DFT results

Within BLYP, CdZnGe2O6 (C2/c) is found to have a unit-cell volume (40 atoms) of 568.7 Å³ and a volume per atom of 14.22 Å³.
AuSr2Sb (I4/mmm, tetragonal) was studied in SOGGA, where its unit-cell volume (8 atoms) equals 232.1 Å³.
Within PET-OMat-S (machine-learned potential), IrHf4 (Ibam, orthorhombic) is found to have a unit-cell volume (Z = 4) of 427.0 Å³ and a volume per atom of 21.35 Å³.
Within DFT-r2SCAN, Au3Tm (I4/mmm, tetragonal) is found to have a unit-cell volume of 153.6 Å³ and a number of formula units Z of 2.